Computed values

According to r2SCAN meta-GGA, FeCo2 (Cmmm) has a mean Bader charge on iron atoms of 0.19 e and a mean Bader charge on cobalt atoms of -0.10 e. At the r2SCAN meta-GGA level, InTi₅Se₂S₆ (C2/m, No. 12) shows a mean Bader charge on indium atoms of 0.74 e, a mean Bader charge on titanium atoms of 1.67 e, a mean Bader charge on selenium atoms of -0.98 e and a mean Bader charge on sulfur atoms of -1.19 e. At the r2SCAN meta-GGA level, Zn3(PO4)2·4H2O (P-1) shows a mean Bader charge on zinc atoms of 1.41 e, a mean Bader charge on hydrogen atoms of 0.64 e, a mean Bader charge on phosphorus atoms of 3.87 e and a mean Bader charge on oxygen atoms of -1.43 e. At the r2SCAN+U level, Yb₂CuGe₄O₁₂ (P-1, No. 2) shows a mean Bader charge on ytterbium atoms of 2.24 e, a mean Bader charge on copper atoms of 1.29 e, a mean Bader charge on germanium atoms of 2.49 e and a mean Bader charge on oxygen atoms of -1.31 e. According to r2SCAN+rVV10, Na₃Tl₃CaBr₈ (R-3m, No. 166) has a mean Bader charge on sodium atoms of 0.87 e, a mean Bader charge on thallium atoms of 0.68 e, a mean Bader charge on calcium atoms of 1.56 e and a mean Bader charge on bromine atoms of -0.78 e. According to r2SCAN meta-GGA, TiFeRhIn (F-43m) has a mean Bader charge on titanium atoms of 1.38 e, a mean Bader charge on iron atoms of -0.24 e, a mean Bader charge on rhodium atoms of -1.29 e and a mean Bader charge on indium atoms of 0.15 e. At the r2SCAN+U level, MgFe₂O₂(BO₃) (Pbam, No. 55) shows a mean Bader charge on magnesium atoms of 1.76 e, a mean Bader charge on iron atoms of 1.70 e, a mean Bader charge on boron atoms of 2.41 e and a mean Bader charge on oxygen atoms of -1.51 e. According to r2SCAN meta-GGA, Li2PaTiSe4 (P2/m) has a mean Bader charge on lithium atoms of 0.91 e, a mean Bader charge on protactinium atoms of 1.97 e, a mean Bader charge on titanium atoms of 1.45 e and a mean Bader charge on selenium atoms of -1.31 e. According to r2SCAN+rVV10, C₉H₁₂N₄O (P-1, No. 2) has a mean Bader charge on carbon atoms of 0.48 e, a mean Bader charge on hydrogen atoms of 0.11 e, a mean Bader charge on oxygen atoms of -1.27 e and a mean Bader charge on nitrogen atoms of -1.10 e. At the r2SCAN meta-GGA level, Pd₁₄ZnAs (Amm2, No. 38) shows a mean Bader charge on palladium atoms of -0.06 e, a mean Bader charge on zinc atoms of 0.60 e and a mean Bader charge on arsenic atoms of 0.22 e. According to r2SCAN+rVV10, C12H19NNiSi (P-1) has a mean Bader charge on nitrogen atoms of -1.51 e, a mean Bader charge on hydrogen atoms of 0.03 e, a mean Bader charge on nickel atoms of 0.21 e, a mean Bader charge on silicon atoms of 2.46 e and a mean Bader charge on carbon atoms of -0.14 e. At the r2SCAN+rVV10 level, CsYSn₂Cl₈ (P-1, No. 2) shows a mean Bader charge on cesium atoms of 0.88 e, a mean Bader charge on yttrium atoms of 2.19 e, a mean Bader charge on tin atoms of 1.33 e and a mean Bader charge on chlorine atoms of -0.71 e. According to r2SCAN+rVV10, Rb2CdAsH (P21/m) has a mean Bader charge on rubidium atoms of 0.75 e, a mean Bader charge on cadmium atoms of 0.32 e, a mean Bader charge on arsenic atoms of -1.26 e and a mean Bader charge on hydrogen atoms of -0.55 e. At the r2SCAN meta-GGA level, Rb₂Ta(IO₃)₆ (R-3, No. 148) shows a mean Bader charge on rubidium atoms of 0.90 e, a mean Bader charge on tantalum atoms of 2.98 e, a mean Bader charge on iodine atoms of 2.62 e and a mean Bader charge on oxygen atoms of -1.14 e. At the r2SCAN+rVV10 level, C₁₄H₁₈Cl₂HgN₂ (P-4b2, No. 117) shows a mean Bader charge on nitrogen atoms of -1.31 e, a mean Bader charge on hydrogen atoms of 0.05 e, a mean Bader charge on mercury atoms of 0.98 e, a mean Bader charge on carbon atoms of 0.14 e and a mean Bader charge on chlorine atoms of -0.65 e. At the r2SCAN meta-GGA level, Sc₃RhAl₃Ge₂ (P-62m, No. 189) shows a mean Bader charge on scandium atoms of 1.52 e, a mean Bader charge on rhodium atoms of -3.90 e, a mean Bader charge on aluminum atoms of 1.41 e and a mean Bader charge on germanium atoms of -2.45 e.